CuIn2AsSe2 [I-4m2] was studied in PET-OMat-S+D3(BJ) (machine-learned potential), where its softest optical mode frequency at q = 0 (negative if unstable) equals 38.15 cm^-1.

Within r²SCAN+rVV10, ordered Sn0.25Ge0.75S [Pm] is found to have a softest optical mode frequency at q = 0 (negative if unstable) of 44.83 cm^-1.

Os3Al [Fm-3m] was studied in PBEsol, where its softest optical mode frequency at q = 0 (negative if unstable) equals 152.5 cm^-1.

PbZn4S3Se2 [C2/m] was studied in PET-OMat-S (machine-learned potential), where its softest optical mode frequency at q = 0 (negative if unstable) equals -77.79 cm^-1.

AgAlS2 (silver aluminum disulfide) [R-3m] was studied in r²SCAN+D4, where its softest optical mode frequency at q = 0 (negative if unstable) equals 65.72 cm^-1, its ⟨ε∞⟩ equals 6.412, its static refractive index n(0) averaged over directions equals 2.532 and its birefringence n∥ − n⊥ relative to the optic axis equals 0.245. As measured, AgAlS2 (chalcopyrite, I-42d) has a refractive index of 2.3.

Within PBEsol, MnHfN2 [P3m1] is found to have a softest optical mode frequency at q = 0 (negative if unstable) of 182.8 cm^-1.

Within PBEsol, Mg2Sc2MoWO8 [C2/m] (uniaxial strain ε = +0.75% along [010]) (remark: not the ground state) is found to have a softest optical mode frequency at q = 0 (negative if unstable) of -359.7 cm^-1.

Na2MoO2Te2 [C2/c] was studied in HSE06, where its softest optical mode frequency at q = 0 (negative if unstable) equals 28.60 cm^-1.

L12 TiPd3 [Pm-3m] (+1.5% isotropic strain within the (111) plane) was studied in AM05, where its softest optical mode frequency at q = 0 (negative if unstable) equals 133.2 cm^-1.

SrCuPb [I41md] was studied in HSE06, where its softest optical mode frequency at q = 0 (negative if unstable) equals 46.58 cm^-1.

C4F6 [R-3m] was studied in rVV10, where its softest optical mode frequency at q = 0 (negative if unstable) equals -47.25 cm^-1.

Within r2SCAN, ordered Sn0.2Si0.8C [P3m1] is found to have a softest optical mode frequency at q = 0 (negative if unstable) of 105.9 cm^-1, a mean phonon thermal conductivity κph at a temperature of 300 K of 143.0 W m-1 K-1, a lattice thermal conductivity κ⊥ (normal to c) at room temperature of 185.4 W m-1 K-1 and a lattice thermal conductivity (κxx + κyy + κzz)/3 at room temperature with one isotope per element of 179.9 W m-1 K-1.

Within r2SCAN, KCuS [Cmcm] is found to have a softest optical mode frequency at q = 0 (negative if unstable) of 64.60 cm^-1, a ⟨ε∞⟩ of 3.528 and a static refractive index n(0) averaged over directions of 1.878.

Mg2Zn3Se4Te [R3m] (-2.4% uniaxial strain along [1-100]) was studied in HSE06, where its softest optical mode frequency at q = 0 (negative if unstable) equals 27.72 cm^-1.

Ta2Co3NiSi6 [R3m] was studied in MACE-MPA-0 (machine-learned potential), where its softest optical mode frequency at q = 0 (negative if unstable) equals 63.43 cm^-1.

Within HSE06+D3, BiSeCl (bismuth selenochloride) [P3m1] is found to have a softest optical mode frequency at q = 0 (negative if unstable) of 91.93 cm^-1.

Within PBEsol, VMoSi3Ge [Cm] (+4.5% (100) biaxial strain, out-of-plane dimension fixed) is found to have a softest optical mode frequency at q = 0 (negative if unstable) of 150.0 cm^-1.

Ba2BiNbO6 [C2/m] was studied in r2SCAN, where its softest optical mode frequency at q = 0 (negative if unstable) equals 41.30 cm^-1, its ⟨ε∞⟩ equals 5.468 and its static refractive index n(0) averaged over directions equals 2.338.

MgRh5 [P-62m] (+2% biaxial strain in the (0001) plane) was studied in PBEsol, where its softest optical mode frequency at q = 0 (negative if unstable) equals 126.4 cm^-1.

CsTiO6Cl [P312] was studied in r2SCAN, where its softest optical mode frequency at q = 0 (negative if unstable) equals 59.11 cm^-1, its ⟨ε∞⟩ equals 3.610 and its static refractive index n(0) averaged over directions equals 1.900.

Within PBEsol, MgLaZnIn [F-43m] is found to have a softest optical mode frequency at q = 0 (negative if unstable) of 103.9 cm^-1.

Cd2HgSe3 [Cmc21] was studied in r2SCAN, where its softest optical mode frequency at q = 0 (negative if unstable) equals 24.15 cm^-1, its mean phonon thermal conductivity κph at a temperature of 300 K equals 1.169 W m-1 K-1 and its lattice thermal conductivity (κxx + κyy + κzz)/3 at room temperature with one isotope per element equals 1.174 W m-1 K-1.

Within SevenNet-0 (machine-learned potential), LaBiRuAlO6 [R3] is found to have a softest optical mode frequency at q = 0 (negative if unstable) of 86.91 cm^-1.

Within r2SCAN, HfGeO4 (hafnium germanate) [I41/a] is found to have a softest optical mode frequency at q = 0 (negative if unstable) of 143.5 cm^-1.